Simulation summary

crystal & space group & case & method & remark & result \\
\hline
MgH$_4$C$_4$O$_6$ & C2/c & holes in the valence band & HSE06 + SOC & The holes are so heavy that they may hop rather than move in bands, which the calculation assumes & Seebeck coefficient α for a doping density of 1e+18/cm³ at 600 K 781 μV/K; Seebeck coefficient α for a doping density of 1e+19/cm³ at 600 K 583 μV/K; Seebeck coefficient α for a doping density of 1e+20/cm³ at 600 K 384 μV/K; Seebeck coefficient α for a doping density of 1e+21/cm³ at 600 K 183 μV/K \\
Cs3 H5 Pt1 & P4/mbm & holes in the valence band & r2SCAN + SOC & - & Seebeck coefficient α for a doping density of 1e+18/cm³ at 600 K 552 μV/K; Seebeck coefficient α for a doping density of 1e+19/cm³ at 600 K 355 μV/K; Seebeck coefficient α for a doping density of 1e+20/cm³ at 600 K 171 μV/K \\
ordered SiTe$_{1.5}$S$_{0.5}$ & Cm & holes in the valence band & r2SCAN + SOC & The undoped crystal's own electrons and holes change the coefficient by 10 μV/K or more up to 10¹⁹ per cm³ at 900 K, and the second set's often at heavier doping and lower temperature too. Those values hang on the gap, and on giving electrons and holes the same relaxation time. r2SCAN usually makes a gap too narrow. HSE06 gives these bands a gap of 1.38 eV & Seebeck coefficient α for a doping density of 1e+18/cm³ at 600 K 701 μV/K; Seebeck coefficient α for a doping density of 1e+19/cm³ at 600 K 504 μV/K; Seebeck coefficient α for a doping density of 1e+20/cm³ at 600 K 308 μV/K; Seebeck coefficient α for a doping density of 1e+21/cm³ at 600 K 124 μV/K \\
Ag1 Cu1 Hg1 S4 Sn1 & I$\bar{4}$ & holes in the valence band & HSE06 + SOC & - & Seebeck coefficient α for a doping density of 1e+18/cm³ at 600 K 677 μV/K; Seebeck coefficient α for a doping density of 1e+19/cm³ at 600 K 483 μV/K; Seebeck coefficient α for a doping density of 1e+20/cm³ at 600 K 288 μV/K; Seebeck coefficient α for a doping density of 1e+21/cm³ at 600 K 116 μV/K \\
Al1 Dy1 O3 & Pnma & holes in the valence band & HSE06 hybrid DFT & - & Seebeck coefficient α for a doping density of 1e+18/cm³ at 600 K 794 μV/K; Seebeck coefficient α for a doping density of 1e+19/cm³ at 600 K 596 μV/K; Seebeck coefficient α for a doping density of 1e+20/cm³ at 600 K 400 μV/K; Seebeck coefficient α for a doping density of 1e+21/cm³ at 600 K 214 μV/K \\
Ba2Te3 & P-1 & electrons & r2SCAN + SOC & The undoped crystal's own electrons and holes change the coefficient by 10 μV/K or more up to 10¹⁸ per cm³ at 900 K, and the second set's often at heavier doping and lower temperature too. Those values hang on the gap, and on giving electrons and holes the same relaxation time. r2SCAN usually makes a gap too narrow. HSE06 gives these bands a gap of 1.41 eV & Seebeck coefficient α for a doping density of 1e+18/cm³ at 600 K -599 μV/K; Seebeck coefficient α for a doping density of 1e+19/cm³ at 600 K -402 μV/K; Seebeck coefficient α for a doping density of 1e+20/cm³ at 600 K -212 μV/K; Seebeck coefficient α for a doping density of 1e+21/cm³ at 600 K -73 μV/K \\
Al1 O6 Te1 Y1 & P$\bar{3}$1c & holes in the valence band & r2SCAN + SOC & - & Seebeck coefficient α for a doping density of 1e+18/cm³ at 600 K 854 μV/K; Seebeck coefficient α for a doping density of 1e+19/cm³ at 600 K 655 μV/K; Seebeck coefficient α for a doping density of 1e+20/cm³ at 600 K 457 μV/K; Seebeck coefficient α for a doping density of 1e+21/cm³ at 600 K 262 μV/K \\
F10 H1 P1 Pb2 & P$\bar{1}$ & electrons in the conduction band & r2SCAN + SOC & - & Seebeck coefficient α for a doping density of 1e+18/cm³ at 600 K -784 μV/K; Seebeck coefficient α for a doping density of 1e+19/cm³ at 600 K -586 μV/K; Seebeck coefficient α for a doping density of 1e+20/cm³ at 600 K -388 μV/K; Seebeck coefficient α for a doping density of 1e+21/cm³ at 600 K -189 μV/K \\